Formula & Space group & Method & Unit cell volume [Å³] & Number of atoms in the cell \\
\hline
Li2InAlSe2S2 & C2 & PET-MAD-S 1.6 (machine-learned potential) & 363.0 & 16 \\
MoNbS2Se2 & P-6m2, no. 187 & rev-vdW-DF2 & 118.7 & 6 \\